[r2SCAN + SOC] CaSnF6 (Fm-3m), holes (remark: The holes are so heavy that they may hop rather than move in bands, which the calculation assumes): S (600 K, doping 1e+18 cm⁻³) = 878 μV K⁻¹, S (600 K, doping 1e+19 cm⁻³) = 680 μV K⁻¹, S (600 K, doping 1e+20 cm⁻³) = 482 μV K⁻¹, S (600 K, doping 1e+21 cm⁻³) = 282 μV K⁻¹
[r2SCAN + SOC] KNaO (P4/nmm, No. 129), holes: S (600 K, doping 1e+18 cm⁻³) = 866 μV K⁻¹, S (600 K, doping 1e+19 cm⁻³) = 668 μV K⁻¹, S (600 K, doping 1e+20 cm⁻³) = 470 μV K⁻¹, S (600 K, doping 1e+21 cm⁻³) = 280 μV K⁻¹